DFT results

intermetallic YAl2 [P6/mmm], +1% biaxial strain in the (0001) plane; r2SCAN; strain perpendicular to the (0001) plane -1.240 %